Simulation summary

* CuTa2F12 (P-1, no. 2): r2SCAN+rVV10 energy above hull 0.0 meV/atom, cohesive energy 5.28 eV/atom, density 5.54 g/cm³, formation energy with spin-orbit coupling -3.177 eV/atom
* Li3Pb2Br7 (Cmc21): r2SCAN+rVV10 energy above hull 54 meV/atom, cohesive energy 3.13 eV/atom, density 4.85 g/cm³, formation energy with spin-orbit coupling -1.293 eV/atom
* LiInAl2Cl8 (P-3m1): r2SCAN+rVV10 energy above hull 49 meV/atom, cohesive energy 3.59 eV/atom, density 2.21 g/cm³
* PoO(OH)2 (P212121, no. 19): r2SCAN+rVV10 energy above hull 16 meV/atom, cohesive energy 3.71 eV/atom, density 6.79 g/cm³, formation energy with spin-orbit coupling -0.990 eV/atom